r²SCAN gives Ti2Rh3Ir3 in No. 6 a mean Bader effective charge QB of Ti of 1.60 e, a mean Bader effective charge QB of Rh of -0.38 e and a mean Bader effective charge QB of Ir of -0.68 e. r²SCAN+rVV10 predicts that Tl2(SeH)Cl in No. 11 has a mean Bader effective charge QB of Tl of 0.63 e, a mean Bader effective charge QB of H of -0.11 e, a mean Bader effective charge QB of Se of -0.43 e and a mean Bader effective charge QB of Cl of -0.72 e. r²SCAN predicts that CaScInGa in P4mm has a mean Bader effective charge QB of Ca of 1.28 e, a mean Bader effective charge QB of Sc of 1.39 e, a mean Bader effective charge QB of In of -1.22 e and a mean Bader effective charge QB of Ga of -1.45 e. r²SCAN predicts that PdPtCuIn in No. 119 has a mean Bader effective charge QB of Pd of -0.32 e, a mean Bader effective charge QB of Pt of -0.79 e, a mean Bader effective charge QB of Cu of 0.24 e and a mean Bader effective charge QB of In of 0.87 e. r²SCAN gives Ca3Mg2Sn4 in C2/m a mean Bader effective charge QB of Ca of 1.38 e, a mean Bader effective charge QB of Mg of 1.44 e and a mean Bader effective charge QB of Sn of -1.75 e. r²SCAN+U predicts that BiTiWO6 in C2 has a mean Bader effective charge QB of Bi of 2.11 e, a mean Bader effective charge QB of Ti of 2.38 e, a mean Bader effective charge QB of W of 2.87 e and a mean Bader effective charge QB of O of -1.23 e. r²SCAN gives BaAs2O6 in No. 15 a mean Bader effective charge QB of Ba of 1.71 e, a mean Bader effective charge QB of As of 2.80 e and a mean Bader effective charge QB of O of -1.22 e. r²SCAN gives ScTi2Nb in No. 123 a mean Bader effective charge QB of Sc of 1.10 e, a mean Bader effective charge QB of Ti of 0.08 e and a mean Bader effective charge QB of Nb of -1.26 e.